First-principles data

PBEsol, harmonic predicts that Al3 Au1 La1 (I4mm) (element: Au) has a ratio of the lowest phonon gap's upper edge to its lower (1 if there is no gap) by PBEsol of 1.29, a zero-point energy by PBEsol of 35.6 meV per atom, a vibrational entropy at 298 K by PBEsol of 159.5 J/(mol K), a mean frequency of Au's vibrations by PBEsol of 94 cm⁻¹, a mean force constant of Au by PBEsol of 141 N/m and a root-mean-square displacement of Au along one axis at 0 K by PBEsol of 0.0334 Å.